DFT results

Compound & Symmetry & System & Method & Remark & Result \\
\hline
Pr2O2S (praseodymium oxysulphide) & P-3m1, #164 & - & r2SCAN & - & shortest Pr–O distance 2.40 Å; shortest Pr–S distance 3.02 Å \\
Bi1 Pu1 Rb2 Se4 & P2/m, #10 & - & r2SCAN+rVV10 shifted to the HSE06 gap & - & n(0) 2.47; high-frequency relative permittivity 6.11; refractive index at 589 nm 2.67; optical anisotropy Δn in the long-wavelength limit 0.254; optical birefringence at 589 nm 0.393; absorption threshold for vertical transitions at α = 1 μm⁻¹ 2.43 eV \\
Cu1 F6 K1 Rb2 & I4/m, #87 & - & HSE06 & - & theoretical E_g^dir 4.38 eV \\
MnCu2Ga & Fm-3m & - & PBEsol & without LO-TO splitting & highest Γ-point phonon frequency 234 cm-1 \\
Au6 Cr1 Pd5 & Immm, #71 & - & PBEsol & not the ground state & D(E) averaged from about 0.4 eV below to about 0.4 eV above E_F 0.753 states/eV per atom; near-E_F spin polarization 29.46 %; Voigt–Reuss–Hill shear modulus 48.30 GPa; polycrystalline Young's modulus (Hill) 133.2 GPa; largest atomic spin magnetic moment 3.418 μ_B; Poisson's ratio (Voigt–Reuss–Hill average) 0.379 \\
ScHf3Pt4 & Pm & - & r2SCAN & - & second-order elastic constant C44 73.6 GPa; second-order elastic constant C55 27.9 GPa; second-order elastic constant C66 61.1 GPa; second-order elastic constant C15 2.9 GPa; second-order elastic constant C25 4.4 GPa; second-order elastic constant C35 3.4 GPa \\
Pu2BrCl5 & Pm & - & r2SCAN+rVV10 & - & electron effective mass for density of states calculations 21 m0; effective conduction band density of states (300 K) 2.5e+21 cm^-3; CB1–CB2 separation within the CBM spin channel 0.01 eV; hole density-of-states effective mass 23 m0; hole effective density of states (Nv) at 300 K 2.7e+21 cm^-3; energy offset ΔE to the next same-spin valence band 0.00 eV \\
In3 Mg1 Sn2 & Cmmm, #65 & - & r2SCAN & - & CIELAB lightness L* 95; color coordinate a* 0.00; CIELAB b* 0.00; C* (CIELAB color) 0.00 \\
Fe1 Mn11 O48 P12 & Pm, #6 & - & r2SCAN+U & - & ratio of bulk modulus to shear modulus 1.42; speed of sound (longitudinal) 5.17 km/s; shear-wave speed c_s 3.12 km/s; v_m 3.45 km/s; T_Debye 454 K; κ_L,min 1.2 W/mK \\
C10H8Br2CuI2N2 & C2/c, #15 & - & r2SCAN+rVV10 & - & V_zz(Br) 28.0 ×10²¹ V/m²; EFG asymmetry parameter η at the Br site 0.05; absolute value of the nuclear quadrupole coupling constant of bromine 209 MHz; highest-frequency Br NQR line 105 MHz \\
Ba4 Ca1 O12 Sb3 & Im-3m, #229 & - & r2SCAN, for the best-conducting or the mean polarisation & - & photon energy at which the interband ε_2 reaches 1 for the best-conducting or the mean polarization 4.09 eV; lowest plasmon energy ħω_p (highest-conductivity or averaged polarization) 1.01 eV \\
SrAgSF & P4/nmm & Ag vacancy, in the growth that favours it most & r2SCAN with HSE06 band edges & The perfect crystal gains by a distortion that a defect or a carrier set off in another calculation, so it is probably unstable at 0 K, and these numbers are for the undistorted form & formation energy (E_F = E_g/2) -0.21 eV \\
Ba3 Bi4 Mg2 & C2/m, #12 & - & r2SCAN+rVV10 shifted to the HSE06 gap & - & theoretical excess of the optical onset over the energy gap 0.13 eV; absorption threshold for vertical transitions at α = 10 μm⁻¹ 0.51 eV; α_dir(589 nm) 27 per μm; limiting efficiency of a 0.5-micrometre-thick solar cell based on the direct absorption spectrum 1.8 % \\
Cu1 Zn1 Zr2 & P4/mmm, #123 & - & r2SCAN & - & density of states at the Fermi energy 1.07 per eV per atom \\
Al1 Au2 Ca2 & C2/m, #12 & - & r2SCAN & - & density of states at the Fermi energy 0.63 per eV per atom \\
xenotime terbium(III) phosphate & - & Mn(Tb) center & r2SCAN with HSE06 band edges & - & emission FWHM at 300 K for electron capture in charge state 0 0.81 eV \\
type-a potassium trifluorocuprate(II) & - & - & r2SCAN & with HSE06's ε∞ & highest phonon frequency as q → 0 including the nonanalytic term 565 cm-1 \\
O4 Y2 Zn1 & C2/m, #12 & N(O) center, site 4i at 0.25 0 0.37 & HSE06 & - & (0/-) level relative to the valence band maximum 1.65 eV; (0/-) level's depth below the conduction band minimum 2.98 eV \\
Ge1 I2 Nd1 Pr1 & P3m1, #156 & - & r2SCAN+rVV10 & 4f levels left out & E above hull 2 meV/atom; density 5.69 g/cm^3; ΔE_f with SOC -1.426 eV/atom \\
B2 Ba2 O6 V1 & C2/m, #12 & at 300 K & r2SCAN+U & - & frequency ω at which the normalized cumulative κ_L of 100 nm grains reaches 50% 75 cm-1; frequency ω at which the normalized cumulative κ_L of 100 nm grains reaches 90% 238 cm-1 \\
Ni1 Sb2 Se4 & C2/m, #12 & - & r2SCAN+rVV10 & - & V/N 24.8 Å^3/atom \\
Ag1 Gd2 Hg1 & Fm-3m, #225 & - & r2SCAN & - & Gd-projected spin moment magnitude from a calculation with spin-orbit coupling 7.23 μ_B \\
N1 Na1 Sn1 & P63mc, #186 & - & r2SCAN+rVV10 & - & energy of exfoliation 111.7 meV Å⁻²; exfoliation energy per unit area without the van der Waals term 93.3 meV Å⁻² \\
RuAl2(001)/BaMg2Sb2(0001) heterostructure & - & - & r2SCAN+rVV10 with HSE06 band edges & - & barrier height for holes going from RuAl2 to BaMg2Sb2 1.19 eV; barrier height for electrons going from BaMg2Sb2 to RuAl2 0.62 eV \\